DFT results

| formula | space group | case | method | remark | result |
|---|---|---|---|---|---|
| Ge1 In2 Mg1 N4 | I-42m | - | PET-OMAD-S (machine-learned potential) | - | elastic constant C44 88.02 GPa; Poisson's ratio (Hill average) 0.310; longitudinal speed of sound in a polycrystal 6.136 km/s; transverse speed of sound in a polycrystal 3.219 km/s; elastic Debye temperature 449.1 K |
| Co2CuAl4 | I4/mmm | - | MACE-MPA-0 (machine-learned potential) | - | shear modulus (Hill average) 39.00 GPa; Young's modulus (Hill average) 105.6 GPa; elastic constant C11 174.5 GPa; elastic constant C12 85.46 GPa; elastic constant C13 109.6 GPa; elastic constant C33 132.6 GPa |
| Ge1 Nb2 O6 | Cc | T = 600 K | r2SCAN | - | lattice thermal conductivity 2.6 W/(m K); isotopically pure lattice thermal conductivity 2.6 W/(m K); lattice thermal conductivity in 100 nm grains 2.2 W/(m K); lattice thermal diffusivity 0.85 mm²/s; isochoric heat capacity 3.01 MJ/(m³ K); heat capacity weighted anharmonic linewidth percent of frequency 5.8 |
| As4 Cd1 Ga2 Sn1 | I-42m | - | r2SCAN+rVV10 | - | electrons per atom (filled shells, Cd 4d) 10; band centre from the valence band top (filled shells, Cd 4d) -8.51 eV; electrons per atom (filled shells, Ga 4s) 1.1; band centre from the valence band top (filled shells, Ga 4s) -7.21 eV; electrons per atom (filled shells, Ga 4p) 1.8; electrons per atom (filled shells, Sn 5s) 1.3 |
| MgPtIrO6 | P-31c | - | r2SCAN | - | hole mass (in the ab plane) 4.3 m_e; hole mass (along c) 3.5 m_e |
| Pb1 Pd5 | C2/m | - | LAK | doubtful: it includes the strain energy of another functional's geometry | formation energy -0.12 eV/atom |
| B1 Be2 Ni1 | Pnma | - | r2SCAN | - | density 4.64 g/cm³; energy above competing phases 61 meV/atom; cohesive energy 4.84 eV/atom; states at Fermi level 0.35 per eV per atom |
| Ge1 Mo1 Tc6 | P-6m2 | - | r2SCAN | - | formation energy 0.07 eV/atom |